Formula & Space group & Method & Result \\
\hline
Al4 Au4 Sr3 & No. 71 & r2SCAN & states at Fermi level with spin-orbit coupling 0.45 per eV per atom \\
Co2 Fe1 Pt8 & No. 12 & r2SCAN & states at Fermi level with spin-orbit coupling 0.79 per eV per atom; cohesive energy with spin-orbit coupling 5.15 eV/atom \\
ordered LaSb$_{0.8}$As$_{0.2}$ & No. 139 & r2SCAN+rVV10 & states at Fermi level with spin-orbit coupling 0.08 per eV per atom \\
HfTiNi2 & R-3m & r2SCAN & states at Fermi level with spin-orbit coupling 0.51 per eV per atom; cohesive energy with spin-orbit coupling 5.34 eV/atom \\
Ir1 Si2 Zr2 & No. 127 & r2SCAN & states at Fermi level with spin-orbit coupling 0.46 per eV per atom; cohesive energy with spin-orbit coupling 6.47 eV/atom \\
Ir5 Pt1 S8 & No. 216 & r2SCAN & states at Fermi level with spin-orbit coupling 0.53 per eV per atom; cohesive energy with spin-orbit coupling 4.70 eV/atom \\
Sc1 Sn2 Y1 & No. 26 & r2SCAN & states at Fermi level with spin-orbit coupling 0.48 per eV per atom \\
Ag2 Sc3 Sn1 & No. 65 & r2SCAN & states at Fermi level with spin-orbit coupling 0.80 per eV per atom \\